| Crystal | Symmetry | System | Method | Remark | Result |
|---|---|---|---|---|---|
| RbBaAs | Pnma, No. 62 | - | r2SCAN+rVV10 | - | hole mass along the b-axis 0.84 m0; hole mass parallel to the c-axis 1.3 m0; hole effective mass along [100] 2.6 m0 |
| Sc4ZnAl3 | R-3m, No. 166 | - | r²SCAN | - | electron–phonon coupling constant λ 0.18; relative contribution of the three lowest phonon branches to λ 22 %; T_c 0.00 K; T_c^aniso 0.00 K; γ (with electron-phonon mass enhancement) 9.6 mJ/(K² mol of formula units); N(E_F) for both spins 0.43 per eV per atom |
| LiSr2CuP2 | P-6m2, No. 187 | - | r²SCAN | - | V/N 21 Å3/atom |
| AlF3(10-14) (R-3c)/Ir(110) (Fm-3m) interface | - | - | r2SCAN+rVV10 | an idealized interface; this method failed its lab check | relaxed-ion interfacial 1/C -5.8 m²/F; relaxed-ion equivalent oxide thickness change ΔEOT -2.0 Å |
| tetragonal perovskite SrTaO2N (101) surface | - | top layer a half layer of SrN, then O, from the bulk band edges | r²SCAN | - | valence band maximum below the vacuum level 4.9 eV |
| Pd5HgP | P4/mmm, No. 123 | - | r²SCAN | - | plasma energy 4.79 eV; Fermi-surface rms average of v_F 6.25 ×10⁵ m/s; bulk resistivity × electron mean free path 14.1 ×10⁻¹⁶ Ω m²; ω_p,min 4.74 eV; ω_p,max 4.82 eV; resistivity–mean free path product along the best axis 13.0 ×10⁻¹⁶ Ω m² |
| Cmcm ZrSi(010) on Pbcn Rh2S3(100) | - | - | r2SCAN+rVV10 | this method failed a lab check: work of separation | work of separation per unit area 1.83 J/m² |
| ScHf2N3 | P-3m1, No. 164 | - | Eliashberg theory (on r2SCAN's linear response, with PBEsol's spin-orbit correction) | - | Sommerfeld coefficient γ (r2SCAN, SOC-corrected where applicable) 5.63 mJ/(mol K²); anisotropic Eliashberg T_c (r2SCAN, with any spin-orbit correction) 4.9 K; λ_e-ph 0.589; r2SCAN superconducting transition temperature from isotropic Eliashberg theory including any spin-orbit correction 4.4 K; superconducting gap variation across the Fermi surface (r2SCAN, SOC-corrected where applicable) 55 %; r2SCAN London penetration depth λ_L in the clean limit, including any SOC correction 35 nm |